Computed values

## InCu₆Ag [P6̄m2]
r2SCAN+D3(BJ) results
conventional cell volume (8 atoms): 105.3 Å³
volume per atom: 13.16 Å³

## Mo₂W [Fmmm]
EAM (force field) results
conventional cell volume (12 atoms): 189.1 Å³

## Mg5SSeTe3 [R3m]
r2SCAN results
conventional cell volume (hexagonal axes): 894.9 Å³
number of formula units Z: 3

## Ta2W3Mo2 [R-3m]
LDA results
conventional cell volume (hexagonal axes, Z = 3): 329.1 Å³
volume per atom: 15.67 Å³